crystal, space group, case, theory, remark, result
CsNaAgF6, C2, -, r²SCAN, -, conduction-band effective mass 29.00 m_e
SnZnS2, -, "In substitutional on Zn in a sheet, substituted fraction x = 1/8", AM05, -, energy of substitution 0.82 eV
RuRhGaGe, F-43m, on the lattice of RuCoGaGe, HSE, -, calculated band gap 0.00 eV
monoclinic ordered BaSn0.75Ge2.25, Cm, uniaxially strained by -1.6% along [001], r²SCAN, -, maximum first-shell bond length around barium 4.302 Å; average strain perpendicular to the loading direction 0.469 %
orthorhombic LaPd, Cmcm, -, r²SCAN, -, B0 70 GPa
"non-crystalline Si–N–O (40 at.% Si, 40 at.% N and 20 at.% O)", -, "electrons trapped by the film itself, arithmetic mean over sites", HSE, this method failed its lab check in oxides; a learned potential made the glass, effective on-site correlation energy U at charge -1 -0.53 eV
RbCuC2, P4/mmm, -, r²SCAN, -, formation energy from the elements 0.24 eV per atom
SnNbMoO6, P42nm, -, r²SCAN+U and HSE06, -, wavenumber of the highest-lying longitudinal polar phonon 768 1/cm